r2SCAN+D3(BJ)-ATM run on InOScY2 (P4/mmm, #123) finished: unit cell volume (Z = 1) = 101.0 Å³, volume per atom = 20.20 Å³